Simulation summary

TiSiC₂ [P4̄m2, #115] by DFT-LDA => unit-cell volume (4 atoms) 45.59 Å³, volume per atom 11.40 Å³
Zn₂ScSn [P4/mmm, #123] by rSCAN => unit-cell volume (4 atoms) 73.17 Å³
Ni₂Sn [Pmmn, #59] by AM05 => unit-cell volume 82.79 Å³, number of formula units Z 2
indium(II) telluride (InTe) [R3m, #160] by DFT-LDA => unit-cell volume (hexagonal axes) 410.9 Å³, number of formula units Z 6
Nb₅Ru₃ [P4/mmm, #123] by r²SCAN => unit-cell volume 130.8 Å³, number of formula units Z 1, volume per atom 16.35 Å³
NaAg3H4 [Pmmm] by r²SCAN => unit-cell volume 87.86 Å³, number of atoms in the cell 8, volume per atom 10.98 Å³
MnZnB [Cmmm, #65] by r²SCAN+rVV10 => unit-cell volume (12 atoms) 129.5 Å³
W₆PtGa [Pm3̄, #200] by OFR2 => unit-cell volume (8 atoms) 123.1 Å³
Pb₄HgSnS₆ [P3̄m1, #164] by PET-OMat-S (machine-learned potential) => unit-cell volume 309.1 Å³, number of formula units Z 1, volume per atom 25.76 Å³
cubic barium titanium oxide by GGA-PBEsol => unit-cell volume (Z = 1) 62.57 Å³
O'3-sodium nickel dioxide by r²SCAN+U => unit-cell volume 78.64 Å³, number of atoms in the cell 8
Fe₃InSn₂ [P6/mmm, #191] by GGA-PBEsol => unit-cell volume 103.3 Å³, number of formula units Z 1
RbF3 [R-3m] by r²SCAN => unit-cell volume (hexagonal axes) 289.9 Å³, number of formula units Z 3
LaCuGe₃ [I4mm, #107] by r²SCAN => unit-cell volume (10 atoms) 197.0 Å³
MgIn₃ [Pm3̄m, #221] by r²SCAN => unit-cell volume (Z = 1) 97.00 Å³
Hf₄MgC₂As [P6̄m2, #187] by GGA-PBEsol => unit-cell volume 134.4 Å³, number of formula units Z 1, volume per atom 16.80 Å³
NdFe₃Ni₂Zn [P6₃/mmc, #194] by GGA-PBE => unit-cell volume (28 atoms) 409.6 Å³
Sc2Ga4O9 [P-3c1] by r²SCAN => unit-cell volume 309.0 Å³, number of atoms in the cell 30, volume per atom 10.30 Å³
AlGa4P3As2 [R3m] by PET-OMat-S (machine-learned potential) => unit-cell volume (hexagonal axes) 658.9 Å³, number of formula units Z 3
molybdenum monophosphide (MoP) [Pnma, #62] by r²SCAN => unit-cell volume (Z = 4) 116.2 Å³, volume per atom 14.52 Å³
xifengite (Fe₅Si₃) by r²SCAN => unit-cell volume 182.7 Å³, number of formula units Z 2
LiGeN [Pnma] by DFT-LDA => unit-cell volume 276.3 Å³, number of formula units Z 4
C8H6N2O2Te4 [P-1] by BEEF-vdW => unit-cell volume 368.2 Å³, number of formula units Z 1, volume per atom 16.74 Å³
Fe₂PtNi [I4/mmm, #139] by GGA-PBE => unit-cell volume 101.5 Å³, number of atoms in the cell 8, volume per atom 12.69 Å³
Mg₂TiGeO₆ [R3, #146] by GGA-PBE => unit-cell volume (hexagonal axes) 309.4 Å³, number of atoms in the cell 30, volume per atom 10.31 Å³
potassium ferrate(V) (K₃FeO₄) [I4/mmm, #139] by HSE => unit-cell volume (16 atoms) 286.5 Å³
HfZrTi₂N₄ [Pmmm, #47] by GGA-PBEsol => unit-cell volume 85.23 Å³, number of formula units Z 1
CsPSSe₂ [Immm, #71] by PET-OMAD-S (machine-learned potential) => unit-cell volume (Z = 4) 634.8 Å³
La₅ZnPb₃ [P6₃/mcm, #193] by HSE => unit-cell volume 582.5 Å³, number of atoms in the cell 18
SnCd4S2Te3 [R3m] by GGA-PBEsol => unit-cell volume (hexagonal axes) 943.5 Å³, number of atoms in the cell 30
plutonium diboride (PuB₂) [P6/mmm, #191] by r²SCAN => unit-cell volume 35.37 Å³, number of formula units Z 1
lead difluoride (PbF₂) [P4/nmm, #129] by r²SCAN+rVV10 => unit-cell volume (Z = 2) 91.80 Å³, volume per atom 15.30 Å³